crystal	symmetry	method	result
HfRuRhGa	F4̄3m, no. 216	TPSS	volume of the conventional unit cell 242.2 Å³; number of atoms in the cell 16
ZrCoP	F4̄3m, no. 216	DFT-PBE	volume of the conventional unit cell (Z = 4) 185.3 Å³; volume per atom 15.44 Å³
Li₃CeSb₂	P3̄m1, no. 164	DFT (r2SCAN)	volume of the conventional unit cell 136.7 Å³; number of atoms in the cell 6
MgLiSn	F4̄3m, no. 216	PET-OMAD-S (machine-learned potential)	volume of the conventional unit cell (12 atoms) 257.7 Å³
PbZnTe2	I4/mcm	DFT-PBE	volume of the conventional unit cell (16 atoms) 464.1 Å³
Hf₂WAu	P4/mmm, no. 123	TPSS	volume of the conventional unit cell 74.53 Å³; number of atoms in the cell 4
LuVPO	Pmma, no. 51	SevenNet-l3i5 (machine-learned potential)	volume of the conventional unit cell 131.1 Å³; number of formula units Z 2; volume per atom 16.38 Å³
HfZr₄C₄N	I4/mmm, no. 139	DFT-PBEsol	volume of the conventional unit cell (20 atoms) 249.4 Å³